DFT results

At the r2SCAN with spin–orbit coupling level, C3H15Mo3N3S4 (P-1) shows a r2SCAN+SOC band gap of 0.64 eV.
At the HSE06 with spin–orbit coupling level, electron carriers in monoclinic Bi$_{2}$AgSe$_{3}$Cl (P2$_{1}$/m, monoclinic) shows a Seebeck coefficient α for a doping density of 1e+18/cm³ at room temperature of -391 μV K⁻¹, a Seebeck coefficient α for a doping density of 1e+19/cm³ at room temperature of -206 μV K⁻¹, a Seebeck coefficient α for a doping density of 1e+20/cm³ at room temperature of -105 μV K⁻¹ and a Seebeck coefficient α for a doping density of 1e+21/cm³ at room temperature of -25 μV K⁻¹.
According to r2SCAN, orthorhombic AlZn$_{5}$Cu$_{6}$ (Cmmm, orthorhombic) has an elastic constant C$_{44}$ of 103 GPa, an elastic constant C$_{55}$ of 103 GPa and an elastic constant C$_{66}$ of 8.3 GPa.
According to r2SCAN+rVV10 with HSE06 band edges, Rb vacancy in RbNaS (P4/nmm) (remark: further charges may be stable) has a (1-/0) level relative to the valence band maximum of 0.77 eV and a (1-/0) level's depth below the conduction band minimum of 2.70 eV.
At the r2SCAN level, monoclinic Cr$_{2}$Na$_{2}$SiSe$_{6}$ (C2/m, monoclinic) shows a principal component of the electric field gradient at the sodium site of -0.42 ×10²¹ V/m², an asymmetry parameter of the electric field gradient at Na of 0.04, an unsigned quadrupole coupling constant (QCC) of Na of 1.05 MHz, a highest nuclear quadrupole resonance frequency of sodium of 0.527 MHz, a principal component of the electric field gradient at the chromium site of 0.63 ×10²¹ V/m² and an asymmetry parameter of the electric field gradient at Cr of 0.45.
According to HSE06+BSE, hexagonal GaBaBO$_{3}$F$_{2}$ (P6$_{3}$/m, hexagonal) (lattice fixed to that of BaAlBO$_{3}$F$_{2}$) has an electron–hole binding energy of the lowest direct excitonic state of 0.970 eV and a RI at 589 nm (incl. excitons) of 1.767.
At the r2SCAN level, Zr10Ga6C (P-31m) shows an ω$_{p}$ of 2.33 eV, an rms electron group velocity at E$_{F}$ of 2.33 ×10⁵ m/s, a bulk resistivity × electron mean free path of 24.1 ×10⁻¹⁶ Ω m², a lowest plasma frequency ω$_{p}$ of 1.68 eV, a maximum plasma energy ħω_p of 3.26 eV and a figure of merit ρλ along the optimal transport axis of 12.8 ×10⁻¹⁶ Ω m².
According to HSE06, Cl on O's site in CsSb(PO4)2 (P-3) (site 2d at 1/3 2/3 0.15) has a (1-/1+) level relative to the valence band maximum of 3.38 eV and a (1-/1+) level's depth below the conduction band minimum of 1.86 eV.
At the r2SCAN level, monoclinic Sn$_{3}$ScAg$_{2}$Se$_{6}$ (C2/m, monoclinic) shows a formation energy of -0.64 eV/atom.
According to r2SCAN, Y5Ga2Ge (I4/mcm) has a spectral reflectance R(λ) at 450 nm of 35 %, a spectral reflectance R(λ) at 550 nm of 41 %, a spectral reflectance R(λ) at 633 nm of 54 % and a spectral reflectance R(λ) at 650 nm of 56 %.
According to r2SCAN, B5PAs3Sb (R3m) has a wavenumber of the lowest-lying optical phonon at the Brillouin zone centre (negative if imaginary) of 86.52 cm-1.
At the HSE06 level, the 1:2 ordered perovskite barium cobalt niobate (01$\bar{1}$2) surface (top layer a half-occupied layer of O, then BaNbO, from the bulk band edges) shows a conduction band minimum below the vacuum level of 2.22 eV.
According to r2SCAN, a V$_{O}^{0}$ center in hexagonal Nb$_{2}$SrBa$_{3}$O$_{9}$ (P6$_{3}$/m, hexagonal) (O-rich environment, lattice site 6h, frac. coords 0.48 0.04 0.25) has an unrelaxed formation energy E$_{f}$ of 6.07 eV and a ΔM$_{tot}$ of 0.0 μB.
At the r2SCAN+rVV10 level, the rhombohedral ordered Hg$_{0.75}$Cd$_{0.25}$O (01$\bar{1}$2) surface (R$\bar{3}$m, rhombohedral) shows a surface formation energy of 0.60 J/m^2.
At the r2SCAN+rVV10 level, orthorhombic ZnMg$_{2}$TeO$_{6}$ (Pna2$_{1}$, orthorhombic) shows a mean atomic volume of 10.9 A^3/atom.
At the r2SCAN level, TiVN2 (R-3m) (-1.2% uniaxial strain along [11-20]) shows a calculated band gap of 0.00 eV.
At the r2SCAN level, a V$_{Cl}^{0}$ center (site 3 of 6) in triclinic MnAgLi$_{2}$Cl$_{6}$ (P1, triclinic) (simulation box of 30 atoms) shows a net magnetic moment of the simulation cell (spin only) of 13 μB and a max. atomic spin moment m$_{s}$ of 4.394 μB.
According to AM05, rhombohedral Zn$_{3}$Ca$_{2}$Se$_{5}$ (R3m, rhombohedral) (remark: doubtful: it includes the strain energy of another functional's geometry) has a formation energy of -1.02 eV/atom.
According to GAM, orthorhombic AlCo$_{5}$IrMo (Amm2, orthorhombic) has a formation energy of 0.08 eV/atom.
At the SCAN+rVV10 level, orthorhombic Be$_{3}$HgS$_{2}$Se$_{2}$ (Pmm2, orthorhombic) ((001)-plane biaxial strain: -1.6%) shows a mean atomic volume of 17.7 A^3/atom.
According to r2SCAN+U, KTi(SO4)2·H2O (#11) has an elastic constant C$_{46}$ of 7.5 GPa.
At the r2SCAN with HSE06 band edges level, MgB2 on GaN(0001) (remark: this method failed its lab check) shows a barrier height Φ$_{Bn}$ of 1.61 eV and a barrier height Φ$_{Bp}$ of 1.54 eV.
According to r2SCAN, tetragonal Au$_{2}$Mg$_{4}$Ba (P4$_{2}$/mnm, tetragonal) has a principal component of the electric field gradient at the barium site of -3.45 ×10²¹ V/m², an asymmetry parameter of the electric field gradient at Ba of 0.15, an unsigned quadrupole coupling constant (QCC) of Ba of 19.7 MHz, a highest nuclear quadrupole resonance frequency of barium of 9.87 MHz, a principal component of the electric field gradient at the magnesium site of 1.05 ×10²¹ V/m² and an asymmetry parameter of the electric field gradient at Mg of 0.71.
According to r2SCAN, Sc3FeAl3Ge2 (P-62m) has an unsigned quadrupole coupling constant (QCC) of Ge of 23.6 MHz and a highest nuclear quadrupole resonance frequency of germanium of 3.93 MHz.
According to r2SCAN with spin–orbit coupling, holes in Ru2Ge3 (Pbcn) (remark: The undoped crystal's own electrons and holes change the coefficient by 10 μV/K or more up to 10¹⁸ per cm³ at 600 K and up to 10¹⁹ at 900 K, and the second set's often at heavier doping and lower temperature too. Those values hang on the gap, and on giving electrons and holes the same relaxation time. In the DFT code and without spin-orbit coupling, HSE06 gives these bands a gap of 0.87 eV) has a Seebeck coefficient α for a doping density of 1e+18/cm³ at 900 K of 243 μV K⁻¹, a Seebeck coefficient α for a doping density of 1e+19/cm³ at 900 K of 268 μV K⁻¹, a Seebeck coefficient α for a doping density of 1e+20/cm³ at 900 K of 143 μV K⁻¹ and a Seebeck coefficient α for a doping density of 1e+21/cm³ at 900 K of 67 μV K⁻¹.
According to PBEsol, tetragonal CuAuZr$_{2}$ (P4/mmm, tetragonal) (remark: doubtful) has a near-Fermi-level density of states (DOS, window half-width ≈ 0.2 eV) of 1.141 states/eV per atom.
At the PBEsol level, monoclinic Pt$_{5}$S$_{5}$O$_{3}$ (Cm, monoclinic) shows a near-Fermi-level density of states (DOS, window half-width ≈ 0.4 eV) of 0.339 states/eV per atom.
At the SevenNet-0 (machine-learned potential) level, rhombohedral Zn$_{2}$Hg$_{3}$Mg$_{2}$S$_{7}$ (R3m, rhombohedral) (remark: without LO-TO splitting) shows a highest phonon wavenumber at q = 0 (without LO–TO splitting) of 331 cm-1.
At the r2SCAN level, Ti4WCu3 (P4/mmm) shows a net spin moment of 0.30 μ_B/atom.
According to r2SCAN, tetragonal Mn$_{5}$VTa$_{4}$ (P4/mmm, tetragonal) has a formation energy of -0.11 eV/atom.
According to r2SCAN+U and HSE06, monoclinic CrB$_{2}$F$_{8}$ (C2/c, monoclinic) has a centre of the most intense infrared absorption band of 871 cm-1, an intensity of the strongest IR band of 1514 km/mol, a total integrated IR intensity of 4646 km/mol and a largest ω$_{LO}$ among the polar modes of 1286 cm-1.
At the PBEsol level, monoclinic ordered ZnTe$_{0.5}$Se$_{0.5}$ (Cm, monoclinic) (remark: without LO-TO splitting) shows a highest phonon wavenumber at q = 0 (without LO–TO splitting) of 237 cm-1.